Computed values

Compound, Space group, Method, Formation enthalpy [eV/atom]
CAl4Cl6O, R3m, SevenNet-0+D3(BJ) (machine-learned potential), -0.94